Calculated properties

Compound  Symmetry  Theory  Remark  Result
cubic CoZrF₆  -  PBE  not the ground state  cell volume V 536.7 Å³; number of atoms in the cell 32
Al₆PAs₅  C222  GFN1-xTB (tight binding)  -  cell volume V (Z = 2) 518.3 Å³
TaRhNiCu  I4̄m2  r²SCAN-L  -  cell volume V 108.0 Å³; number of atoms in the cell 8; volume per atom 13.51 Å³
Cd₂Hg₃Se₅  R3m  MS-B86bl  -  cell volume V (hexagonal axes) 893.5 Å³; number of formula units Z 3